DFT results

DFT-r2SCAN run on ordered NiGa0.6Al0.4 [No. 166] finished: volume of the conventional unit cell (hexagonal axes) = 354.9 Å³, number of atoms in the cell = 30